First-principles data

Compound  Space group  Theory  Free-carrier plasma energy without interband screening [eV]  Lowest bare plasma energy over all polarisations [eV]  Lowest plasmon energy [eV]  Plasmonic quality factor −ε_1/ε_2 at 633 nm  Solar absorptance of an opaque sample [%]  Fraction of daylight transmitted by a 10-nm-thick film [%]
tetragonal CaPd₂Ge₂  P4/nmm, No. 129  r2SCAN  5.33  3.48  13.00  1.1  30  42